Mg3Y2LuN3O3 (C2/m) by DFT-HSE06 -> unit cell volume 297.2 Å³, number of atoms in the cell 24
RbSrSb (P4/nmm) by DFT-r2SCAN -> volume of the unit cell 276.5 Å³, number of atoms in the cell 6
Y7Ru2Rh4Cl2 (I4/mmm) by r2SCAN+rVV10 -> unit cell volume (Z = 2) 609.0 Å³
Zr2Sn (P63/mmc) by DFT-r2SCAN -> unit cell volume 132.5 Å³, number of atoms in the cell 6
CaNb2Tc3 (P4/mmm) by DFT-PBEsol -> unit cell volume 102.7 Å³, number of atoms in the cell 6, volume per atom 17.11 Å³
Rh2Si (Pnma) by r2SCAN+D3 -> volume of the unit cell (Z = 4) 155.3 Å³
Ba3CaMg (Cmcm) by MACE-MPA-0 (machine-learned potential) -> cell volume (20 atoms) 977.7 Å³, volume per atom 48.89 Å³
gamma-tin nitride by DFT-r2SCAN -> unit cell volume 740.2 Å³, number of formula units Z 8, volume per atom 13.22 Å³
HfTa2N (P4/nmm) by DFT-r2SCAN -> conventional cell volume 120.6 Å³, number of atoms in the cell 8, volume per atom 15.08 Å³
NiCu4Al2 (R-3m) by DFT-PBEsol -> unit-cell volume (hexagonal axes, Z = 3) 254.5 Å³, volume per atom 12.12 Å³
orthorhombic calcium silicon nitride by revPBE+D3 -> volume of the unit cell (Z = 16) 759.0 Å³
K8Sr2W4ReO20(AsO4) (P1) by DFT-HSE06 -> volume of the conventional unit cell (40 atoms) 796.4 Å³
AgAlSiTeSe3 (P1) by DFT (LDA) -> cell volume V 170.3 Å³, number of formula units Z 1, volume per atom 24.34 Å³
cubic spinel cadmium indate by DFT (LDA) -> unit cell volume (Z = 8) 766.5 Å³
bismuth ferrite (Pcca) by r2SCAN+rVV10 -> volume of the conventional unit cell (20 atoms) 280.0 Å³, volume per atom 14.00 Å³
Cu2SbBr (P3m1) by PBE+D3(BJ) -> unit cell volume 280.0 Å³, number of formula units Z 3
Pb3CdSeTe3 (Amm2) by r2SCAN+SOC -> conventional cell volume 537.6 Å³, number of formula units Z 2
WSeTe (R3m) by r2SCAN+rVV10 -> cell volume V (hexagonal axes) 207.6 Å³, number of atoms in the cell 9
Cu2NbO4F (C2) by DFT-r2SCAN -> conventional cell volume (Z = 20) 2013 Å³, volume per atom 12.58 Å³
lithium tetraborate (I41cd) by DFT-r2SCAN -> unit cell volume (104 atoms) 937.0 Å³, volume per atom 9.010 Å³
ScZr2NbC4 (I4/mmm) by DFT-r2SCAN -> cell volume V (Z = 2) 198.6 Å³
CaMg2S3 (P-3m1) by DFT-PBEsol -> unit-cell volume (6 atoms) 113.8 Å³, volume per atom 18.96 Å³
BiAlTe3 (P21/m) by r2SCAN+D3(BJ)-ATM -> unit cell volume (10 atoms) 369.6 Å³
PtInAl (F-43m) by DFT (LDA) -> conventional cell volume 229.3 Å³, number of formula units Z 4